r2SCAN gives Al2 Ga1 P3 in #71 a V/N of 16.3 Å^3/atom. r2SCAN gives C-type aluminum metaphosphate a compression modulus of 70 GPa.